First-principles data

compound  space group  case  theory  result
Pb4CdSTe4  R-3m  +3% uniaxial strain along [1-100]  HSE06  lowest zone-center optical phonon frequency (negative if imaginary) -29.66 cm⁻¹
NiTaSi  R-3m  -  HSE12s  D(E) averaged from about 0.2 eV below to about 0.2 eV above E_F 0.400 states/eV per atom
UHSe  P-6m2  -  r2SCAN  uranium 6d occupation number per atom 2.2; uranium 5f occupation number per atom 3.1; U 5f-band center vs. E_F (occupied states) -0.56 eV; hydrogen 1s occupation number per atom 1.1; H 1s-band center vs. E_F (occupied states) -4.50 eV; selenium 4p occupation number per atom 4.3
FrTe2O6  R-3m  -  HSE06  calculated E_gap 1.5 eV
AuGeTe4  C2/m  -  r2SCAN+rVV10  Ge-site V_zz 1.60 ×10²¹ V/m²; η_Q(Ge) 0.75; magnitude of e²qQ/h at the Ge site 7.58 MHz; highest pure quadrupole resonance frequency of germanium 1.20 MHz
Cd on GaAs(001)  -  -  r2SCAN  specific interface energy γ_i 0.575 J/m^2
Co2BaF6  P-31m  -  r2SCAN+U  valence-band effective DOS at 300 K 1.4e+21 cm^-3; energy separation to the next valence band of the same spin 0.00 eV; depth of the opposite-spin valence-band top below the VBM 0.69 eV
AgLa5Se8  I-4  mobile holes (h⁺)  r2SCAN + spin-orbit coupling  S (900 K, doping 1e+18 cm⁻³) 716 uV/K; S (900 K, doping 1e+19 cm⁻³) 518 uV/K; S (900 K, doping 1e+20 cm⁻³) 319 uV/K; S (900 K, doping 1e+21 cm⁻³) 122 uV/K